Computed values

## Sm(SeO4)(OH) [P-1]
r2SCAN+rVV10 results
remark: 4f moments left out
total magnetic moment: 0.00 μB per formula unit

## CsCuCoF6 [Imma]
PBE+U results
remark: another spin order may be lower
total magnetic moment: 5.00 μB per formula unit

## Mn2Rh2BiSb [P-4m2]
r2SCAN+rVV10 results
remark: another spin order may be lower
total spin moment: 7.51 μB/formula unit

## NiCuH [P4/mmm]
r2SCAN+rVV10 results
magnetic moment per formula unit: 0.00 μB

## KAuTe2 [P4/mbm]
r2SCAN+rVV10 results
net magnetic moment: 0.00 μB per formula unit

## K2PoF6 [P-31m]
DFT-r2SCAN results
net magnetic moment: 0.00 μB/formula unit

## K2Zn2Cr2O7 [Pnn2]
PBE+U results
remark: another spin order may be lower
net magnetic moment: 4.00 μB per formula unit

## NpRh2Ge2 [I4/mmm]
DFT-r2SCAN results
net magnetic moment: 4.42 μB/formula unit

## Li2HfO3 [Cmmm]
DFT-r2SCAN results
magnetic moment: 0.00 μB/formula unit

## V2(PO4)F [I41/amd]
r2SCAN+U results
total spin moment: 0.00 μB per formula unit

## TlCe2CuS4 [Cmcm]
DFT-r2SCAN results
net moment per formula unit: 0.00 μB

## Be27PoS26 [P3m1]
DFT-r2SCAN results
magnetic moment per formula unit: 0.00 μB

## CuCoV2O7 [P1]
r2SCAN+U results
total magnetic moment per formula unit: 2.00 μB

## Mg3HfBe2B26 [P-1]
r2SCAN+rVV10 results
total spin moment per formula unit: 0.00 μB

## Ca4AuGa3 [Pmm2]
DFT-r2SCAN results
total magnetic moment: 0.00 μB per formula unit

## wolframite InTaO4 [P2/c]
DFT-r2SCAN results
magnetic moment: 0.00 μB per formula unit

## LiPb2NpTe4 [P2/m]
r2SCAN+rVV10 results
total magnetic moment: 4.0 μB per formula unit

## NaCuO2 [C2/m]
DFT-r2SCAN results
magnetic moment per formula unit: 0.00 μB

## Ba4NBr4F [I222]
DFT-r2SCAN results
magnetic moment per formula unit: 0.00 μB

## TiPtZn2 [F-43m]
DFT-r2SCAN results
total spin moment: 0.00 μB/formula unit

## KIr2ZnGe2 [P4/nmm]
r2SCAN+rVV10 results
total magnetic moment per formula unit: 0.00 μ_B

## Fe2Ni [P-3m1]
DFT (LDA) results
total spin moment: 5.21 μB/formula unit

## LiBe2(BO3)F2 [Ccc2]
r2SCAN+rVV10 results
total spin moment: 0.00 μB per formula unit

## CaPaBr6 [C2/m]
r2SCAN+rVV10 results
total magnetic moment: 1.00 μB/formula unit